DFT-PBEsol predicts that TiSi (Cmmm) has a conventional cell volume (4 atoms) of 56.60 Å³ and a volume per atom of 14.15 Å³.
r2SCAN+rVV10 gives triclinic C$_{20}$H$_{10}$N$_{4}$O$_{2}$ (P$\bar{1}$, no. 2) a conventional cell volume (Z = 1) of 350.6 Å³.
DFT (LDA) predicts that hexagonal boron monophosphide (P6$_{3}$/mmc, no. 194) has a conventional cell volume of 61.59 Å³, a number of atoms in the cell of 4 and a volume per atom of 15.40 Å³.
DFT-r2SCAN gives monoclinic BaBe(BF$_{4}$)F$_{3}$ (P2$_{1}$, no. 4) a conventional cell volume of 261.2 Å³ and a number of atoms in the cell of 20.